Formula, Symmetry, Method, Result
Ce2NpTaN6, P21/c, r²SCAN, cell volume V 270.0 Å³; number of formula units Z 2
PdPbF₆, "R-3m, No. 166", PET-MAD-S 1.6 (machine-learned potential), cell volume V (hexagonal axes) 322.8 Å³; number of formula units Z 3
Ga₃B₂NAs₄, "R3m, No. 160", HSE06, "cell volume V (hexagonal axes, Z = 3) 498.9 Å³"
TlMg₂OsO₆, "R-3, No. 148", HSE06, "cell volume V (hexagonal axes, Z = 6) 684.6 Å³"
In2Ga2Te3Se3, Cm, PET-OMat-S+D3(BJ) (machine-learned potential), cell volume V (20 atoms) 569.3 Å³
CsSb₄O₆Br, "P6/mmm, No. 191", r²SCAN+rVV10, cell volume V (12 atoms) 273.4 Å³; volume per atom 22.78 Å³
ThCN, "C2/m, No. 12", r²SCAN, cell volume V 203.5 Å³; number of atoms in the cell 12
AgTaF₆, "P4₂/mcm, No. 132", r²SCAN0+SOC, cell volume V 235.5 Å³; number of formula units Z 2
zinc-blende AlP, "F-43m, No. 216", PBE+D4, cell volume V (Z = 4) 161.9 Å³; volume per atom 20.24 Å³
EuRh2GeSi, I4mm, r²SCAN, cell volume V (10 atoms) 177.1 Å³
Hg₃Cu₇, "C2/m, No. 12", PBEsol, cell volume V 281.9 Å³; number of atoms in the cell 20
Eu₃O₄Br, "Cmcm, No. 63", PBE, cell volume V 553.0 Å³; number of atoms in the cell 32; volume per atom 17.28 Å³